Simulation summary

## Sc₅IrAu₂ (space group Pbam, no. 55)
r²SCAN results
volume per atom: 20 Å3/atom